Simulation summary

Crystal  Space group  Theory  Energy above the hull (EAH) [meV/atom]  Crystal binding energy relative to isolated atoms [eV atom⁻¹]  Density of states at the Fermi level [per eV per atom]  Sommerfeld parameter γ from the bare DOS at EF [mJ/(mol K²)]  Theoretical density [g/cm3]  E_form (SOC) [eV atom⁻¹]
zirconium nickel antimonide (Zr₅Ni₂Sb)  I4/mcm, #140  r2SCAN  79  5.50  0.87  16.48  7.23  -0.459